{"formula": "C17H13IN2O2Pd", "sg": "P-1", "xc": "r2SCAN+rVV10", "minimum H–O interatomic distance [Å]": 1.00, "minimum H–C interatomic distance [Å]": 1.08, "minimum C–O interatomic distance [Å]": 1.24, "minimum N–C interatomic distance [Å]": 1.34, "nearest-neighbour C–C distance [Å]": 1.38, "minimum Pd–C interatomic distance [Å]": 1.96}
{"formula": "Ti2Sc2O7", "sg": "C2/m, no. 12", "xc": "DFT (PBEsol)", "static dielectric constant κ": 16.1}
{"formula": "NbFe2Pd6", "sg": "C2/m", "xc": "r2SCAN + SOC", "orbital moment per Nb atom for M ∥ [1 0 0.45] [μB]": -0.005, "orbital moment μL of Nb for b-axis magnetisation [μB]": -0.009}
{"formula": "Ga4SrO7", "sg": "C2/c, no. 15", "case": "ε_[010] = +0.75%, uniaxial", "xc": "r2SCAN meta-GGA", "lowest Γ-point phonon frequency excluding acoustic modes (imaginary reported as negative) [cm-1]": 74.63, "direction-averaged optical dielectric constant": 3.110, "long-wavelength refractive index n∞ averaged over polarisation directions": 1.764}
{"formula": "CrZrAs", "sg": "P-62m, no. 189", "xc": "r2SCAN meta-GGA", "Bader partial charge averaged over Zr sites [e]": 1.34, "Bader partial charge averaged over Cr sites [e]": 0.35, "Bader partial charge averaged over As sites [e]": -1.69}
{"formula": "GeAs2-type silicon diphosphide", "xc": "r2SCAN+rVV10", "shear modulus [GPa]": 18.6, "Young's modulus [GPa]": 45.0, "Poisson's ratio": 0.21, "D_calc [g/cm^3]": 2.41, "bulk modulus −V(∂P/∂V) [GPa]": 18.3, "A^U": 7.5, "experimental value": "SiP2 (phase not stated): bulk modulus = 128.4 GPa (298 K)"}
{"formula": "AlYBa2O5", "sg": "P2_1/c, no. 14", "xc": "HSE06 hybrid DFT", "computed Eg^dir [eV]": 5.38, "computed fundamental gap including spin–orbit effects [eV]": 5.37}
{"formula": "RbCaSbI6", "sg": "P312", "xc": "PET-MAD-S 1.6 (machine-learned potential)", "elastic stiffness c44 [GPa]": 3.73, "ν (Hill average)": 0.337, "aggregate compressional wave velocity VP [km/s]": 1.717, "aggregate shear-wave velocity VS [km/s]": 0.852, "Debye temperature derived from elastic moduli [K]": 77.50}
{"formula": "monazite-type strontium selenate", "xc": "HSE06 hybrid DFT", "computed bandgap energy [eV]": 5.97}
{"formula": "ordered Mg0.4Cd0.2Zn0.4Se", "sg": "Imm2, no. 44", "xc": "r2SCAN+rVV10", "lattice vibrational free energy at 50 K [meV atom⁻¹]": 29, "lattice vibrational free energy at 100 K [meV atom⁻¹]": 25, "lattice vibrational free energy at 200 K [meV atom⁻¹]": 3, "lattice vibrational free energy at 298 K [meV atom⁻¹]": -29, "lattice vibrational free energy at 600 K [meV atom⁻¹]": -171, "lattice vibrational free energy at 1000 K [meV atom⁻¹]": -419}
{"formula": "LaAgAuGa2", "sg": "P4/nmm", "xc": "MACE-MPA-0 (machine-learned potential)", "compression modulus [GPa]": 78}
{"formula": "Ni3Y2Ge", "sg": "R-3m, no. 166", "xc": "r2SCAN meta-GGA", "germanium 4p occupation number per atom": 3.1, "normalized first moment of the occupied Ge 4p projected density of states about EF [eV]": -3.69}
{"formula": "CeAg2HgCl8", "sg": "P2/m", "xc": "HSE06 hybrid DFT", "computed Eg^dir [eV]": 1.98, "computed fundamental gap including spin–orbit effects [eV]": 1.82, "computed lowest direct bandgap including spin-orbit interaction [eV]": 1.83}
{"formula": "KrH2", "sg": "P4_2/mnm, no. 136", "xc": "G0W0+BSE", "Eb^exc of the direct-exciton ground state [eV]": 3.205, "energy of the first bright exciton [eV]": 10.15, "RI at 589 nm (incl. excitons)": 1.301}
{"formula": "Al4Au4Y3", "sg": "Immm, no. 71", "xc": "r2SCAN meta-GGA", "formation energy [eV per atom]": -0.75}
{"formula": "ScSi3N5", "sg": "Pnma, no. 62", "xc": "r2SCAN meta-GGA", "computed bandgap energy [eV]": 3.07}
{"formula": "Ta2Sn2S7Se", "sg": "P3m1", "case": "-0.75% uniaxial strain along [11-20]", "xc": "rVV10", "lowest Γ-point phonon frequency excluding acoustic modes (imaginary reported as negative) [cm-1]": 17.59}
{"formula": "Al6NbZr", "sg": "P4/mmm, no. 123", "xc": "r2SCAN+rVV10", "compression modulus [GPa]": 123}
{"formula": "PtIr4Rh4", "sg": "I4/mmm, no. 139", "xc": "r2SCAN meta-GGA", "computed fundamental gap including spin–orbit effects [eV]": 0.00}
{"formula": "MgCu2SiTeSe3", "sg": "Cm, no. 8", "case": "hole transport", "xc": "r2SCAN + SOC", "remark": "The undoped crystal's own electrons and holes change the coefficient by 10 μV/K or more up to 10¹⁸ per cm³ at 900 K, and the second set's often at heavier doping and lower temperature too. Those values hang on the gap, and on giving electrons and holes the same relaxation time. r2SCAN usually makes a gap too narrow. HSE06 gives these bands a gap of 1.70 eV", "Seebeck coefficient (1e+18 cm⁻³ doping, 900 K) [uV/K]": 714, "Seebeck coefficient (1e+19 cm⁻³ doping, 900 K) [uV/K]": 540, "Seebeck coefficient (1e+20 cm⁻³ doping, 900 K) [uV/K]": 348, "Seebeck coefficient (1e+21 cm⁻³ doping, 900 K) [uV/K]": 176}
{"formula": "delafossite AgScO2", "sg": "R-3m", "xc": "r2SCAN meta-GGA", "net magnetization [μ_B/atom]": 0.00}
{"formula": "orthorhombic perovskite barium zirconium sulfide", "case": "F_S defect, Wyckoff position 4c at (0.5, 0.25, 0.56), growth conditions giving the defect its lowest formation energy", "xc": "r2SCAN+rVV10 with HSE06 band edges", "formation energy (charge +1, Fermi level at VBM) [eV]": -1.38, "formation energy (charge 0, Fermi level at VBM) [eV]": 0.43}
{"formula": "C19H25NO8", "sg": "P1, no. 1", "xc": "r2SCAN+rVV10 shifted to the HSE06 gap", "long-wavelength refractive index": 1.64, "ε_inf": 2.68, "real part of the complex refractive index at 589 nm": 1.66, "birefringence in the long-wavelength limit": 0.172, "birefringence at 589 nm": 0.192, "Abbe number (νd)": 31}
{"formula": "Zn2CuF6", "sg": "P2_1/c, no. 14", "xc": "r2SCAN meta-GGA", "computed Eg^dir [eV]": 1.37}